Simulation summary

Calculations on BaP8 (space group P-1) with DFT (r2SCAN) yield a C24 of 6.0 GPa, a C25 of -5.2 GPa, a C26 of -8.4 GPa, a C34 of 12.0 GPa, a C35 of -10.2 GPa and a C36 of -2.4 GPa.
Calculations on Sn2Sc5As (space group No. 140) with DFT (r2SCAN) yield a magnetic moment of 0.30 Bohr magnetons per atom.
Calculations on the AlGaAs2 (112) [zincblende (110)]/InGaAs2 (112) [zincblende (110)] interface, coincidence cell 2 with r2SCAN+rVV10 with HSE06 band edges (remark: not checked against measurements) yield a valence band discontinuity ΔEv (positive if higher in AlGaAs2) of -0.42 eV and a conduction band discontinuity ΔEc (positive if higher in AlGaAs2) of 0.77 eV.
Calculations on PtMn2Ba4O10 (space group No. 64) with r2SCAN+U yield a ⟨q_Bader⟩(Ba) of 1.60 e, a ⟨q_Bader⟩(Mn) of 1.95 e, a ⟨q_Bader⟩(Pt) of 1.46 e and a ⟨q_Bader⟩(O) of -1.18 e.
Calculations on Tl2Cu2SnS4 (space group Fmm2) with r2SCAN+rVV10 yield a bulk elastic modulus of 46 GPa.
With DFT (r2SCAN), we obtain for Ga2AuNiLa (space group No. 129) a worst-axis ρ0λ of 33.0 ×10⁻¹⁶ Ω m².
With r2SCAN+U, we obtain for FeBPO6H2 (space group No. 154) a mean Bader basin volume V_Bader of Fe of 9.9 Å³, a mean Bader basin volume V_Bader of H of 2.0 Å³, a mean Bader basin volume V_Bader of B of 1.2 Å³, a mean Bader basin volume V_Bader of P of 2.8 Å³ and a mean Bader basin volume V_Bader of O of 14.5 Å³.
Calculations on BeH2Br2 (space group No. 15) with hybrid DFT (HSE06) yield a calculated VBM–CBM gap of 5.52 eV.
With DFT (r2SCAN), we obtain for LaCu2Sn2 (space group C2/m) a mean ε2 over 800–2500 nm (interband only, no Drude term) of 21.
Calculations on ZrSi2-type HfSi2 with DFT (r2SCAN) yield a 5d-projected local density of states at the Fermi level per eV per hafnium atom of 0.35 and a 3p-projected local density of states at the Fermi level per eV per silicon atom of 0.11.
Calculations on KRbCs2F4 (space group No. 10) with WC yield a me* of 0.45 m_0.
Calculations on TiCs3F7 (space group No. 127) with r2SCAN+SOC yield a bandgap (r2SCAN, SOC included) of 3.60 eV.
Calculations on gold interstitial migration in Si (diamond-cubic, q=+1) with DFT (r2SCAN) yield a 3D migration barrier of 0.16 eV.
With r2SCAN+U+rVV10, we obtain for IrNiCl5 (space group No. 12) a crystallographic density Dx of 4.72 g/cm3.
Calculations on V2GeN (space group No. 194) with DFT (r2SCAN) (remark: The state that began with all its spins parallel has moments of quite other sizes, and lies 45 meV per spin above this order in r2SCAN, which is far less than in the model. So its spins don't follow the model, and none of these values can be relied on) yield an AFM–PM transition temperature TN of 374 K, a mean-field critical temperature of 645 K, a paramagnetic Curie temperature θp of -664 K, an energy span of the magnon dispersion of 425 meV and a highest magnon speed of 110 km/s.
Calculations on ZrO2 (space group No. 12) with r2SCAN+SOC yield a spin-orbit-induced spin splitting in the valence band of 0.00 meV, a valence-band linear Rashba/Dresselhaus spin-splitting coefficient of 0.00 eV Å, a SOC-induced conduction-band spin splitting of 0.00 meV and a k-linear conduction-band spin-splitting coefficient of 0.00 eV Å.